Computed values

Compound & Space group & Case & Functional & Result \\
\hline
Al2TeSe4 & I4/m, tetragonal & under 0.5 GPa & DFT (PBEsol) & frequency of the lowest Γ-point optical mode (negative values denote imaginary frequencies) 93.77 cm⁻¹; average lattice thermal conductivity at 300 K 4.509 W m-1 K-1; basal-plane (⊥ c) lattice thermal conductivity at T = 300 K 3.926 W m-1 K-1; κph ∥ c at 300 K 5.673 W m-1 K-1; average lattice thermal conductivity of the isotopically pure crystal at 300 K 4.635 W m-1 K-1 \\
Ti3Fe & Immm, orthorhombic & - & r2SCAN meta-GGA & frequency of the lowest Γ-point optical mode (negative values denote imaginary frequencies) 142.6 cm⁻¹ \\
TiZrSn2As2 & P4mm, tetragonal & same cell size and shape as TiZrSn2Sb2 & DFT (PBEsol) & frequency of the lowest Γ-point optical mode (negative values denote imaginary frequencies) -40.79 cm⁻¹ \\
Zr2RhHg & P4/mmm, tetragonal & - & DFT-LDA & frequency of the lowest Γ-point optical mode (negative values denote imaginary frequencies) 86.81 cm⁻¹ \\
TiHfS2Se2 & P-3m1, trigonal & under 6 GPa & r2SCAN+D3(BJ) & frequency of the lowest Γ-point optical mode (negative values denote imaginary frequencies) 44.06 cm⁻¹ \\
CsAgS & P4/nmm, tetragonal & - & DFT (PBEsol) & frequency of the lowest Γ-point optical mode (negative values denote imaginary frequencies) 47.89 cm⁻¹ \\
SnPbSeTe & Pmm2, orthorhombic & - & HSE06 hybrid DFT & frequency of the lowest Γ-point optical mode (negative values denote imaginary frequencies) 39.80 cm⁻¹ \\
TiSiC2 & R3m & - & r2SCAN meta-GGA & frequency of the lowest Γ-point optical mode (negative values denote imaginary frequencies) 78.76 cm⁻¹; mean electronic dielectric constant ε∞ 12.05; direction-averaged n(0) 3.471 \\
LaTaO4 & I41/amd & - & PET-OMat-S (machine-learned potential) & frequency of the lowest Γ-point optical mode (negative values denote imaginary frequencies) 87.52 cm⁻¹ \\
SrIn2Se4 & I422, tetragonal & same cell size and shape as CaIn2Se4 & r2SCAN+D3(BJ) & frequency of the lowest Γ-point optical mode (negative values denote imaginary frequencies) 47.72 cm⁻¹; mean electronic dielectric constant ε∞ 6.521; direction-averaged n(0) 2.554; birefringence n∥ − n⊥ relative to the optic axis 0.371 \\
Fe5Co2Ni & Cmm2, orthorhombic & - & EAM (force field) & frequency of the lowest Γ-point optical mode (negative values denote imaginary frequencies) 23.13 cm⁻¹ \\
Cu2SnS3 (dicopper tin trisulfide) & Imm2, orthorhombic & - & PET-OMAD-S (machine-learned potential) & frequency of the lowest Γ-point optical mode (negative values denote imaginary frequencies) 62.11 cm⁻¹ \\
Sr2SnO2SeS & Cm, monoclinic & +1% biaxial strain parallel to (100), zero out-of-plane strain & DFT (PBEsol) & frequency of the lowest Γ-point optical mode (negative values denote imaginary frequencies) 80.86 cm⁻¹; mean electronic dielectric constant ε∞ 5.640; direction-averaged n(0) 2.375 \\
LiCu3TiTe4 & P-43m, cubic & +4.5% biaxial strain parallel to (111), zero out-of-plane strain & DFT (PBEsol) & frequency of the lowest Γ-point optical mode (negative values denote imaginary frequencies) 60.72 cm⁻¹; mean electronic dielectric constant ε∞ 8.935; direction-averaged n(0) 2.989 \\
ZrPdAg2 & I4/mmm, tetragonal & - & SevenNet-l3i5 (machine-learned potential) & frequency of the lowest Γ-point optical mode (negative values denote imaginary frequencies) 80.75 cm⁻¹ \\
Ag3Zn3Al2 & C2/m, monoclinic & - & DFT (PBEsol) & frequency of the lowest Γ-point optical mode (negative values denote imaginary frequencies) -25.83 cm⁻¹ \\
MgCuIn & F-43m, cubic & - & HSE06 hybrid DFT & frequency of the lowest Γ-point optical mode (negative values denote imaginary frequencies) 146.8 cm⁻¹ \\
In3GaAlN5 & R3m, rhombohedral & ε_biax = -1.5% in the (10-10) plane & PET-OMat-S (machine-learned potential) & frequency of the lowest Γ-point optical mode (negative values denote imaginary frequencies) 56.85 cm⁻¹ \\
Al4PAsSb2 & R3m, rhombohedral & +2.4% [1-100]/[11-20] shear strain & DFT (PBEsol) & frequency of the lowest Γ-point optical mode (negative values denote imaginary frequencies) 40.96 cm⁻¹ \\
Nb4VCrC2N4 & Cm, monoclinic & ε_biax = -1.5% in the (100) plane & DFT (PBEsol) & frequency of the lowest Γ-point optical mode (negative values denote imaginary frequencies) 180.5 cm⁻¹ \\
MgCdZnO3 & P-3m1, trigonal & -2% uniaxial strain parallel to [0001] & DFT (PBEsol) & frequency of the lowest Γ-point optical mode (negative values denote imaginary frequencies) 60.85 cm⁻¹ \\
ZrMo2O8 & C2/m & - & rVV10 & frequency of the lowest Γ-point optical mode (negative values denote imaginary frequencies) 66.31 cm⁻¹ \\
Cs2KZrOCl5 & I4mm & - & r2SCAN meta-GGA & frequency of the lowest Γ-point optical mode (negative values denote imaginary frequencies) -39.73 cm⁻¹ \\
Ge4S5Se3 & Pm & - & rVV10 & frequency of the lowest Γ-point optical mode (negative values denote imaginary frequencies) 27.56 cm⁻¹ \\